Formula & Symmetry & Functional & Remark & Magnetic moment [μ_B/atom] \\
\hline
Ni₂Lu₇Te₂ & Imm2 & PBE & - & 0.00 \\
AlBeRe₂Si₂ & Amm2 & r2SCAN & the magnetic order is undecided & 0.04 \\
Cu2Be3S4 & P-43m & PBE & - & 0.00 \\
AgNaBr₄ & P2₁/c & HSEsol & - & 0.00 \\
double perovskite MoNiBa₂O₆ & - & r2SCAN & - & 0.00 \\
Pt3B2 & R-3c & PBE & - & 0.00 \\
NaMnO₅P & C2/c & r2SCAN & - & 0.00 \\
NaK₃Cs₂P₂ & P6̄m2 & r2SCAN & - & 0.00 \\